First-principles data

Task: estimate the G0W0 from HSE06 with spin-orbit coupling result for InSn3Sb (R-3m, no. 166) (start: HSE06).
Answer: classification margin from one-shot GW 0.13 eV, E_inv (G0W0, negative for inverted bands) -0.37 eV and lasting inversion energy from one-shot GW 0.00 eV

Q: What does G0W0 from HSE06 with spin-orbit coupling give for strontium triarsenide (C2/m, no. 12) (start: HSE06)?
A: The classification margin from one-shot GW is 0.12 eV, the E_inv (G0W0, negative for inverted bands) is -0.12 eV and the lasting inversion energy from one-shot GW is -0.12 eV.